Within r²SCAN+rVV10, Cr2RuS5 (P-1) is found to have a volume of 16.4 Å³/atom.

La3As2Bi (P-3m1) (keeping the Y3As2Bi lattice) was studied in MACE-MPA-0 (machine-learned potential), where its minimum optical phonon frequency ω_min at the Γ point (imaginary modes negative) equals 87.31 cm^-1.

NiSbO4 (Imma) was studied in r²SCAN+U, where its Curie point temperature equals 28 K, its mean-field ordering temperature equals 40 K, its Weiss temperature θ_W equals 40 K, its width of the magnon spectrum equals 41 meV, its spin-wave stiffness equals 68 meV Å² and its magnetic exchange stiffness (A_ex) equals 0.36 pJ/m.

Within r²SCAN, La5Ni (Cmcm) is found to have a density of states at the Fermi energy of 0.93 per eV per atom.